Calculated properties

Ga$_2$MgGeN$_4$ (space group I$\bar{4}$2m) | r²SCAN | electron effective mass in the ab plane 0.22 m0 | m$_e$*[001] 0.21 m0
Rb$_2$GaB$_5$O$_{10}$·4H$_2$O (space group C222$_1$) | r²SCAN | electron m* (∥ a) 0.56 m0 | electron m* (∥ b) 0.58 m0 | m$_e$*[001] 0.62 m0
C14H14N6O (space group Cc) | r2SCAN+rVV10 | electron effective mass along a direction 2° from [001] 4.8 m0 | effective mass of electrons at an angle of 2° to the normal of the (100) plane 12 m0 | electron m* (∥ b) 15 m0
C$_{18}$H$_{14}$ClN$_3$O$_3$ (space group P$\bar{1}$) | r2SCAN+rVV10 | electron effective mass m$_e$* at 10° from a 2.7 m0 | effective mass of electrons at an angle of 7° to the crystallographic b axis 10 m0 | effective mass of electrons at an angle of 7° to the normal of the ab plane 25 m0
RbH2PO3Se (space group Cm) | r²SCAN | electron effective mass along a direction 13° from [001] 0.35 m0 | effective mass of electrons in the plane perpendicular to that direction 0.51 m0
Ti$_3$Bi$_3$LaO$_{12}$ (space group Pc) | r²SCAN | m$_e$*[001] 0.62 m0 | electron m* (∥ b) 0.67 m0
ZrO$_2$ (space group Pnma) | r²SCAN | m$_e$*[001] 2.7 m0 | electron m* (∥ a) 3.3 m0 | electron m* (∥ b) 4.3 m0
VLiP$_2$O$_7$ (space group P2$_1$) | r2SCAN+U | electron effective mass m$_e$* at 8° from a 13 m0 | electron m* (∥ b) 20 m0